DFT results

Ga4GeSb2Te (space group I-42m), holes | HSE06+SOC | Seebeck coefficient S at T = 900 K and doping concentration 1e+18 cm⁻³: 406 μV K⁻¹ | Seebeck coefficient S at T = 900 K and doping concentration 1e+19 cm⁻³: 369 μV K⁻¹ | Seebeck coefficient S at T = 900 K and doping concentration 1e+20 cm⁻³: 193 μV K⁻¹ | Seebeck coefficient S at T = 900 K and doping concentration 1e+21 cm⁻³: 79 μV K⁻¹
Sr2IrTaO6 (space group C2/m, #12), free carriers (electrons) | r2SCAN+SOC | Seebeck coefficient S at T = 900 K and doping concentration 1e+18 cm⁻³: -722 μV K⁻¹ | Seebeck coefficient S at T = 900 K and doping concentration 1e+19 cm⁻³: -524 μV K⁻¹ | Seebeck coefficient S at T = 900 K and doping concentration 1e+20 cm⁻³: -326 μV K⁻¹ | Seebeck coefficient S at T = 900 K and doping concentration 1e+21 cm⁻³: -140 μV K⁻¹